Simulation summary

FeNi9Ga2 (P4/mmm, no. 123) by DFT-r2SCAN -> field gradient Vzz (Fe) 0.66 ×10²¹ V/m², field gradient's asymmetry (Fe) 0.00, field gradient Vzz (Ga) 0.08 ×10²¹ V/m², field gradient's asymmetry (Ga) 0.00, quadrupole coupling size (Ga) 0.317 MHz, highest NQR line (Ga) 0.158 MHz
Ba2PdZn3Ge4 (P-4m2) by DFT-r2SCAN -> field gradient Vzz (Ba) -2.30 ×10²¹ V/m², field gradient's asymmetry (Ba) 0.12, quadrupole coupling size (Ba) 13.1 MHz, highest NQR line (Ba) 6.58 MHz, field gradient Vzz (Pd) 1.75 ×10²¹ V/m², field gradient's asymmetry (Pd) 0.00
Ca3Ti2Si3O12 (Ia-3d, no. 230) by r2SCAN+U -> electrons per atom (filled shells, Ti 3d) 2.1, band centre from the valence band top (filled shells, Ti 3d) -3.33 eV, electrons per atom (filled shells, Si 3p) 0.9, band centre from the valence band top (filled shells, Si 3p) -6.69 eV, electrons per atom (filled shells, O 2p) 5.2, band centre from the valence band top (filled shells, O 2p) -5.02 eV
Ta5Ge3 (I4/mcm, no. 140) by DFT-r2SCAN -> shear modulus 108 GPa, Young's modulus 277 GPa, Poisson ratio 0.28, density 14.2 g/cm³, hydrostatic bulk modulus 209 GPa, universal anisotropy index 0.21
Ba2Sr3GaAl5 (P-6m2, no. 187) by DFT-r2SCAN -> states at the Fermi level 0.63 per eV per atom
Zr2Mo3Ni (R-3m, no. 166) by SevenNet-l3i5 (machine-learned potential) -> elastic constant C44 28.89 GPa, Poisson's ratio (Hill average) 0.421, longitudinal speed of sound in a polycrystal 4.973 km/s, transverse speed of sound in a polycrystal 1.836 km/s, elastic Debye temperature 239.2 K
Ca3In2As4 (Pnnm, no. 58), 600 K by r2SCAN+rVV10 -> lattice thermal conductivity 1.0 W/(m K), isotopically pure lattice thermal conductivity 1.0 W/(m K), lattice thermal conductivity in 100 nm grains 0.89 W/(m K), lattice thermal diffusivity 0.65 mm²/s, isochoric heat capacity 1.61 MJ/(m³ K), heat capacity weighted anharmonic linewidth percent of frequency 4.9
CaLaRh2 (P4/mmm, no. 123) by DFT-r2SCAN -> field gradient Vzz (Ca) -2.77 ×10²¹ V/m², field gradient's asymmetry (Ca) 0.00, quadrupole coupling size (Ca) 2.73 MHz, highest NQR line (Ca) 0.585 MHz, field gradient Vzz (La) 0.98 ×10²¹ V/m², field gradient's asymmetry (La) 0.00
rock-salt MgO (Fm-3m, no. 225), He diffusing interstitially, q = 0 by DFT-HSE06 -> migration barrier (in all three dimensions) 0.75 eV
Nb5Si3 (I4/mcm, no. 140) by DFT-r2SCAN -> elastic constant (C11) 393 GPa, elastic constant (C12) 124 GPa, elastic constant (C13) 113 GPa, elastic constant (C33) 330 GPa, elastic constant (C44) 91.8 GPa, elastic constant (C66) 133 GPa
I4/mmm Pt2Si(101) on P2/c ZnWO4(010) by r2SCAN+rVV10 with HSE06 band edges (remark: this method failed a lab check: a barrier's change between two metals on one substrate) -> electron barrier 0.847 eV, hole barrier 3.50 eV
TlAs3O8 (P-3, no. 147) by DFT-r2SCAN -> electrons per atom (filled shells, Tl 6s) 1.9, band centre from the valence band top (filled shells, Tl 6s) -2.19 eV, electrons per atom (filled shells, Tl 6p) 0.4, band centre from the valence band top (filled shells, Tl 6p) -2.43 eV, electrons per atom (filled shells, As 4s) 0.6, band centre from the valence band top (filled shells, As 4s) -10.13 eV
CuGaSe2 (P3m1) by r2SCAN with spin–orbit coupling (remark: The undoped crystal's own electrons and holes change the coefficient by 10 μV/K or more up to 10²⁰ per cm³ at 300 K, up to 10²¹ at 600 K and up to 10²¹ at 900 K, and the second set's often at heavier doping and lower temperature too. Those values, of which some even have their sign reversed, hang on the overlap, and on giving electrons and holes the same relaxation time. r2SCAN can close a real gap. HSE06 gives these bands no gap) -> undoped conductivity over relaxation time (a, 300 K) 24 ×10¹⁸ per Ω m s, undoped conductivity over relaxation time (a, 600 K) 30 ×10¹⁸ per Ω m s, undoped conductivity over relaxation time (a, 900 K) 37 ×10¹⁸ per Ω m s, undoped conductivity over relaxation time (c, 300 K) 12 ×10¹⁸ per Ω m s, undoped conductivity over relaxation time (c, 600 K) 16 ×10¹⁸ per Ω m s, undoped conductivity over relaxation time (c, 900 K) 20 ×10¹⁸ per Ω m s
CaRhIn4 (Pmma, no. 51) by DFT-r2SCAN -> volume 23.0 Å³/atom
Co2RuGa3 (P4/mmm, no. 123) by DFT-r2SCAN -> interband ε2 (0.5 eV) 52, interband ε2 (0.75 eV) 38, interband ε2 (1 eV) 30, interband ε2 (1.25 eV) 24, interband ε2 (1.5 eV) 21, interband ε2 (2 eV) 17
VOF3 (P2_12_12_1, no. 19) by r2SCAN+rVV10 -> field gradient Vzz (V) 4.81 ×10²¹ V/m², field gradient's asymmetry (V) 0.94, quadrupole coupling size (V) 6.04 MHz, highest NQR line (V) 1.17 MHz, field gradient Vzz (O) -2.48 ×10²¹ V/m², field gradient's asymmetry (O) 0.69
Cd3SeS2 (Fdd2, no. 43), F replacing Se, defect formation energy minimized over growth conditions by r2SCAN+rVV10 with HSE06 band edges (remark: further charges may be stable) -> formation energy with Fermi level in mid gap 0.54 eV
CdMg3O4 (Pmm2, no. 25) by HSE06+BSE -> binding energy of the lowest direct exciton 0.575 eV, energy of the lowest bright exciton 2.731 eV, reflectance at 589 nm 11.40 %, refractive index at 589 nm 2.019
CdMn3Se2Te2 (R3m), on the lattice of CdZn3Se2Te2 by PBEsol+DMFT -> largest lasting moment of a d shell in the paramagnet 4.801 μB, largest instantaneous moment of a d shell 4.822 μB
HfBeSi (P6_3/mmc, no. 194) by r2SCAN+rVV10, from the Fermi surface -> mean plasma frequency 2.82 eV
CoRuIr (Imm2) by DFT-r2SCAN -> states at the Fermi level per eV per atom of its element (Co 3d) 1.26, states at the Fermi level per eV per atom of its element (Ru 4d) 0.97, states at the Fermi level per eV per atom of its element (Ir 5d) 0.68
Ca2GaRhO5 (Cmc2_1, no. 36) by DFT-r2SCAN -> vibrational free energy (50 K) 64 meV/atom, vibrational free energy (100 K) 63 meV/atom, vibrational free energy (200 K) 55 meV/atom, vibrational free energy (298 K) 40 meV/atom, vibrational free energy (600 K) -45 meV/atom, vibrational free energy (1000 K) -212 meV/atom
YSe2F (Pmmm, no. 47) by r2SCAN+rVV10 -> computed band gap 0.00 eV
Ni(111)–monolayer WSSe (S side down) interface by r2SCAN+rVV10 with HSE06 band edges (remark: this method failed a lab check: a barrier's change between two contacts, against spectra) -> electron barrier 0.717 eV, hole barrier 1.21 eV
LaMgNi2Ge2 (P-3m1, no. 164), (0001) surface plane, non-spin-polarized by DFT-r2SCAN -> surface energy 1.44 J/m2
HoNi4P2 (P4_2/mnm, no. 136) by DFT-r2SCAN -> vibrational free energy (50 K) 40 meV/atom, vibrational free energy (100 K) 37 meV/atom, vibrational free energy (200 K) 23 meV/atom, vibrational free energy (298 K) -1 meV/atom, vibrational free energy (600 K) -116 meV/atom, vibrational free energy (1000 K) -327 meV/atom
Ag2CoSiTe4 (I-4, no. 82) by MGGAC (remark: not the ground state) -> net magnetic moment 0.38 μB/atom
GeSb2Te4 (R3m, no. 160), Ga replacing Ge, defect formation energy minimized over growth conditions by r2SCAN+rVV10 with HSE06 band edges (remark: further charges may be stable) -> formation energy with Fermi level in mid gap 0.33 eV
HgGaTeI (P3m1, no. 156), 2D slab, 1L nanosheet by r2SCAN+rVV10 -> hole mass (harmonic mean over directions) 0.485 m_e
RbTlAl2Cl8 (R-3) by r2SCAN with spin–orbit coupling -> valence spin splitting 0.00 meV, valence spin splitting coefficient α 0.00 eV Å, conduction spin splitting 0.00 meV, conduction spin splitting coefficient α 0.00 eV Å
PdIn6Ga2O8 (Fm-3m), electrons by r2SCAN with spin–orbit coupling -> highest power factor over relaxation time (300 K) 1.7 ×10¹⁰ W/(m K² s), highest power factor over relaxation time (600 K) 4.6 ×10¹⁰ W/(m K² s), highest power factor over relaxation time (900 K) 12 ×10¹⁰ W/(m K² s)
ZnNiCoO(PO4)2 (Pnma) by DFT-HSE06 -> computed least direct gap 1.70 eV